First-principles data

When RuCuRbF<sub>6</sub> [C2/c] is calculated with r2SCAN, the E<sub>form</sub> is -2.15 eV/atom.
We ran r2SCAN on Ni<sub>4</sub>Mg<sub>8</sub>Y [I4/mmm] and found that its average Bader volume of Y is 18.8 Å³, its average Bader volume of Mg is 8.1 Å³ and its average Bader volume of Ni is 35.5 Å³.
We ran r2SCAN on Au<sub>2</sub>Ag<sub>2</sub>Ge [C2/m] and found that its closest Au–Ge contact distance is 2.65 Å, its closest Ag–Ge contact distance is 2.79 Å and its closest Ag–Au contact distance is 2.83 Å.
We ran r2SCAN+SOC on free carriers (electrons) in LaHBr<sub>2</sub> [P6<sub>3</sub>/mmc] (remark: The electrons are so heavy that they may hop rather than move in bands, which the calculation assumes) and found that its (PF/τ)_max (300 K) is 6.7 ×10¹⁰ W/(m K² s), its (PF/τ)_max (600 K) is 6.1 ×10¹⁰ W/(m K² s) and its (PF/τ)_max (900 K) is 5.6 ×10¹⁰ W/(m K² s).
We ran r2SCAN+SOC on holes in Ag<sub>3</sub>AsO<sub>4</sub> [R3c] (remark: The undoped crystal's own electrons and holes change the coefficient by 10 μV/K or more up to 10¹⁸ per cm³ at 300 K, up to 10²⁰ at 600 K and up to 10²⁰ at 900 K, and the second set's often at heavier doping and lower temperature too. Those values, of which some even have their sign reversed, hang on the gap, and on giving electrons and holes the same relaxation time. r2SCAN usually makes a gap too narrow. HSE06 gives these bands a gap of 1.40 eV) and found that its thermopower at 900 K for a doping level of 1e+18 cm⁻³ is -198 μV/K, its thermopower at 900 K for a doping level of 1e+19 cm⁻³ is -188 μV/K, its thermopower at 900 K for a doping level of 1e+20 cm⁻³ is 74 μV/K and its thermopower at 900 K for a doping level of 1e+21 cm⁻³ is 211 μV/K.
We ran r2SCAN on the (001) face of ordered Ba<sub>0.5</sub>Sr<sub>0.5</sub>S [P4/mmm] and found that its specific surface energy is 0.39 J/m^2.
We ran PBEsol on Ga<sub>2</sub>ZnIr<sub>2</sub>Co<sub>2</sub>Fe [P4/mmm] (2 + 2 superlattice) and found that its elastic stiffness constant C<sub>11</sub> is 378.7 GPa, its elastic stiffness constant C<sub>12</sub> is 122.2 GPa, its elastic stiffness constant C<sub>13</sub> is 179.8 GPa, its elastic stiffness constant C<sub>33</sub> is 320.3 GPa, its elastic stiffness constant C<sub>44</sub> is 129.4 GPa and its Voigt-Reuss-Hill Poisson ratio ν<sub>VRH</sub> is 0.307.
When Ge<sub>2</sub>OF<sub>4</sub> [Cc] is calculated with r2SCAN, the powder SHG coefficient is 0.78 pm/V, the maximum SHG coefficient d for parallel pump and harmonic polarizations is 1.40 pm/V and the nonlinear optical Miller delta δ<sub>M</sub> is 0.286 pm/V.
When Rb2CuNiCl6 [P-3m1] (+2% biaxial strain in the (0001) plane) is calculated with MGGAC, the net magnetic moment μ is 0.30 μ_B/atom.
When GaAu<sub>4</sub>Sr<sub>2</sub>Si<sub>3</sub> [P-4m2] is calculated with r2SCAN, the bare Drude plasma energy is 5.54 eV, the lowest bare plasma energy over all polarisations is 5.12 eV, the lowest bulk plasmon energy is 13.25 eV, the −Re(ε)/Im(ε) at a wavelength of 633 nm is 0.26, the solar absorptance of an opaque sample is 37 % and the light transmittance τ<sub>v</sub> of a 10 nm layer is 30 %.
We ran r2SCAN on the (114) surface of HfZrO4 [I41/a] (ending in half a plane of O over half a plane of O and HfZr, from the bulk band edges) and found that its surface ionization potential (IP) is 8.28 eV.
We ran r2SCAN on amorphous Al<sub>0.75</sub>Y<sub>0.133</sub>Ni<sub>0.117</sub> alloy (remark: a learned potential made the glass; this method failed its lab check) and found that its total thermal conductivity at 100 K is 2.57 W/mK, its total thermal conductivity at 150 K is 3.72 W/mK, its total thermal conductivity at 200 K is 4.80 W/mK, its total thermal conductivity at 250 K is 5.84 W/mK, its total thermal conductivity at 400 K is 8.91 W/mK and its total thermal conductivity at 500 K is 11.0 W/mK.
When Bi<sub>2</sub>KCl<sub>8</sub> [Cmmm] is calculated with r2SCAN+rVV10, the reflectance at 450 nm is 15 %, the reflectance at 550 nm is 11 %, the reflectance at 633 nm is 10 % and the reflectance at 650 nm is 10 %.
We ran r2SCAN on GaNi<sub>9</sub>Ca<sub>2</sub> [Cmmm] and found that its average QTAIM charge of Ca is 1.35 e, its average QTAIM charge of Ni is -0.31 e and its average QTAIM charge of Ga is 0.08 e.
When Ga<sub>4</sub>CO<sub>4</sub> [Cmc2<sub>1</sub>] (at 600 K) is calculated with r2SCAN, the force from third-order IFCs as % of that from second-order IFCs at classical thermal displacements is 22, the percentage contribution of four-phonon processes to the scattering of heat-carrying phonons is 12 and the coherences' conductivity κ<sub>C</sub> as a percentage of total lattice thermal conductivity is 4.
When Ti<sub>5</sub>P<sub>3</sub> [P6<sub>3</sub>/mcm] is calculated with r2SCAN, the Weiss constant θ is 70 K.